Computed values

PdZn2 [Pnma] / LDA / heat of formation: -0.4 eV per atom
BaGeOTeSe [P212121] / HSE06+D3 / heat of formation: -1.6 eV per atom
LiSbZn [No. 216] / r²SCAN / heat of formation: -0.5 eV per atom
C4GeLa4 [No. 9] / GGA-PBEsol / heat of formation: -0.3 eV per atom
H4Na4O [No. 160] / rev-vdW-DF2 / heat of formation: -0.6 eV per atom
PbGeS3 [P21/c] / r²SCAN / heat of formation: -0.5 eV per atom
TaBO4 [I41/a] / GGA-PBE / heat of formation: -2.5 eV per atom
InGa2Se3 [C2/m] / r²SCAN+rVV10 / heat of formation: -0.7 eV per atom